Computed values

Formula	Space group	Functional	Result
HfTi2O6	C2/m	r2SCAN+rVV10	cell volume 440.6 Å³; number of formula units Z 4; volume per atom 12.24 Å³
Nb3VRh4	I4/mmm	DFT-PBEsol	cell volume 237.1 Å³; number of formula units Z 2; volume per atom 14.82 Å³
LuRhH3	P4/nmm	DFT-r2SCAN	cell volume (Z = 2) 94.50 Å³; volume per atom 9.450 Å³
Se2S	P2_1	r2SCAN+D3(BJ)	cell volume 161.5 Å³; number of atoms in the cell 6
Hf5Ir3B	P6_3/mcm	DFT-r2SCAN	cell volume 310.7 Å³; number of formula units Z 2; volume per atom 17.26 Å³
SbSeBr	P3m1	rev-vdW-DF2	cell volume (3 atoms) 89.33 Å³
cobalt phosphoselenide	Pmn2_1	DFT-r2SCAN	cell volume 89.18 Å³; number of atoms in the cell 6
Mo6PbS8 Chevrel phase	-	PET-OMat-S (machine-learned potential)	cell volume (hexagonal axes) 867.6 Å³; number of formula units Z 3